First-principles data

FeRh3Bi12 (R-3, #148) was studied in r2SCAN+rVV10, where its E_f equals -0.06 eV atom⁻¹.